Computed values

Sr₃Rh₈B₆ (Fmmm), holes by r2SCAN + spin-orbit coupling (remark: The undoped crystal's own electrons and holes change the coefficient by 10 μV/K or more up to 10²¹ per cm³ at 300 K, up to 10²¹ at 600 K and up to 10²¹ at 900 K, and the second set's often at heavier doping and lower temperature too. Those values, of which some even have their sign reversed, hang on the overlap, and on giving electrons and holes the same relaxation time. r2SCAN can close a real gap. HSE06 gives these bands no gap) → highest power factor over relaxation time (300 K) 0.10 ×10¹⁰ W/(m K² s), highest power factor over relaxation time (600 K) 0.11 ×10¹⁰ W/(m K² s), highest power factor over relaxation time (900 K) 0.11 ×10¹⁰ W/(m K² s)
SrCaZn₃ (Cmcm) by r2SCAN → interband ε2 (0.5 eV) 78, interband ε2 (0.75 eV) 34, interband ε2 (1 eV) 22, interband ε2 (1.25 eV) 21, interband ε2 (1.5 eV) 16, interband ε2 (2 eV) 7.9
SrYScTe₄ (Pnma) by r2SCAN → density 5.28 g/cm³, energy above competing phases 4 meV/atom, cohesive energy 4.42 eV/atom
Mn₅SnO₈ (I-4m2) by r2SCAN+U → nearest neighbours (Sn–O) 2.00 Å, nearest neighbours (Mn–O) 2.01 Å
monoclinic strontium zinc tungstate, Hᵢ center by r2SCAN with HSE06 band edges (remark: The perfect crystal gains by a distortion that a defect or a carrier set off in another calculation, so it is probably unstable at 0 K, and these numbers are for the undistorted form) → zero phonon line (hole capture at charge 0) 3.66 eV, relaxation energy (hole capture at charge 0) 0.98 eV, mean phonon energy (hole capture at charge 0) 73 meV, lower bound on the Huang Rhys factor (hole capture at charge 0) 13.5, classical barrier to nonradiative capture (hole capture at charge 0) 1.84 eV, emission peak if radiative (hole capture at charge 0) 2.68 eV
Sr₂VH₆ (Fm-3m) by r2SCAN → energy above hull 0.0 meV/atom, cohesive energy 3.05 eV/atom, density 3.40 g/cm³
HgMn(SeO₄)₂ (C2/m) by r2SCAN+U shifted to the HSE06 gap → theoretical onset above band gap 0.59 eV, direct absorption at 589 nm 0.00 per μm, efficiency of an ideal solar cell 0.5 μm thick by direct absorption 6.2 %
BaGdCuO₂(BO₃) (P4bm) by r2SCAN shifted to the HSE06 gap → refractive index at 589 nm (across c) 2.23, refractive index at 589 nm (along c) 1.87
Sc₃Rh₅B₂ (P4/mbm) by r2SCAN → superconducting temperature at other mu star (0.10) 0.00 K, superconducting temperature at other mu star (0.16) 0.00 K
AuPI₃ (P-1) by r2SCAN+rVV10 → energy above hull 42 meV/atom, cohesive energy 2.39 eV/atom, density 6.05 g/cm³, formation energy with spin-orbit coupling -0.043 eV/atom
(O2)Bi2F6 (Cmce) by r2SCAN+rVV10 → gap slope with pressure -245 meV/GPa, theoretical gap slope with log volume 4.54 eV, theoretical least direct gap slope with log volume 3.73 eV, log moment slope with log volume 0.04, hydrostatic bulk modulus 18.5 GPa
AuClF₂ (Pnna) by r2SCAN+rVV10 → mean electron effective mass 2.60 electron masses